First-principles data

compound	symmetry	case	theory	result
Ba2CrTaO6	P63/mmc	-	r²SCAN+U	average Ba Bader charge 1.59 e; average Cr Bader charge 1.83 e; average Ta Bader charge 2.97 e; average O Bader charge -1.33 e
SrBi2HfO6	R3, rhombohedral	-	r²SCAN with spin–orbit coupling	valence-band spin splitting 24 meV; spin splitting of the conduction band 600 meV
Li4Sc3USe8	R-3m	-	HSE06	calculated E_gap 0.30 eV
BaPdRuGe2	I-4m2, tetragonal	keeping the CaPdRuGe2 lattice	PBEsol+SOC	calculated E_gap 0.00 eV